First-principles data

1. AlGaAs2(110) with a purple plague overlayer: r²SCAN with HSE06 band edges (remark: this method failed a lab check: a barrier's change between two contacts on one III–V crystal; this method failed a lab check: a barrier's change between two nitrides or other such compounds on Si or Ge) electron barrier 0.97 eV, hole barrier 0.77 eV